Simulation summary

We ran MACE-MPA-0 (machine-learned potential) on Be2SiGeP3Sb (space group P1) and found that its E_f is -0.2 eV atom⁻¹. We ran r2SCAN on BaCaCuO3 (space group C2/m) (at 600 K) and found that its lattice thermal conductivity κL of an individual 100 nm crystallite along the a axis is 1.9 W/(m K), its grain-interior phonon thermal conductivity parallel to b at 100 nm grain size is 2.4 W/(m K) and its κL along c in a single 100 nm grain is 1.4 W/(m K). We ran r2SCAN on Nb3Ru4Zn (space group P4/mmm) and found that its E_f is -0.3 eV atom⁻¹. When amorphous Hf29Zr4.3O66.7 is calculated with r2SCAN (remark: a learned potential made the glass), the static dielectric constant is 20.0. When Pt5Pd(110) surface (space group P4/mmm) (7.8 Å thin film) is calculated with r²SCAN+SOC (remark: doubtful: it includes the strain energy of another functional's geometry), the specific surface energy is 2.0 J/m^2. When CoV2O6·4H2O (space group C2/c) is calculated with r²SCAN+U, the Co 3d PDOS per atom integrated over occupied states is 7.1, the band center ε_3d − E_VBM of occupied Co states is -2.32 eV, the V 3d PDOS per atom integrated over occupied states is 2.9, the band center ε_3d − E_VBM of occupied V states is -3.87 eV, the O 2p PDOS per atom integrated over occupied states is 4.9 and the band center ε_2p − E_VBM of occupied O states is -3.44 eV. When SrMn(AsO4)2 (space group C2/m) is calculated with r²SCAN+U, the paramagnetic Curie–Weiss temperature is -26 K. When PtCrSbO6 (space group P42nm) is calculated with r²SCAN+U, the stiffness coefficient c11 is 279 GPa, the stiffness coefficient c12 is 224 GPa, the stiffness coefficient c13 is 159 GPa, the stiffness coefficient c33 is 508 GPa, the stiffness coefficient c44 is 113 GPa and the stiffness coefficient c66 is 230 GPa. When V3TaS2Se4Te2 (space group P3m1) is calculated with rev-vdW-DF2, the E_f is -0.7 eV atom⁻¹. We ran r²SCAN+D4 on Zr2CBr2 (space group P-3m1) and found that its magnetic moment is 0.0 Bohr magnetons per atom. We ran r²SCAN + spin-orbit coupling on Ag2CdSiTe2Se2 (space group Fmm2) (remark: The undoped crystal's own electrons and holes change the coefficient by 10 μV/K or more up to 10¹⁸ per cm³ at 600 K and up to 10¹⁹ at 900 K, and the second set's often at heavier doping and lower temperature too. Those values, of which some even have their sign reversed, hang on the gap, and on giving electrons and holes the same relaxation time. r2SCAN usually makes a gap too narrow. HSE06 gives these bands a gap of 0.91 eV) and found that its S_undoped(300 K) is -479 μV K⁻¹, its S_undoped(600 K) is -232 μV K⁻¹ and its S_undoped(900 K) is -156 μV K⁻¹. We ran r2SCAN on Eu5Pb3 (space group I4/mcm) and found that its volumetric mass density is 8.51 g/cm3. Experimentally, Eu5Pb3 (I4/mcm) has a density of 8.35 g/cm³ (W5Si3 type). When CaBi2ScO6 (space group R3) is calculated with HSE06, the calculated Eg (direct) is 1.03 eV and the calculated Eg (with SOC) is 0.74 eV. When aluminum substituting for boron (Al(B)) in KBPO4F (space group Cc) (1/6 substitution) is calculated with DD-r²SCANH, the calculated max. energy gap near EF is 10.72 eV and the calculated E_LUMO − E_HOMO is 10.72 eV. We ran r²SCAN+U on IrMoO4 (space group P2/c) and found that its E_f is -1.5 eV atom⁻¹. We ran PET-OMAD-S (machine-learned potential) on Cu2HgSiSSe3 (space group Cm) and found that its volume is 21 Å³/atom.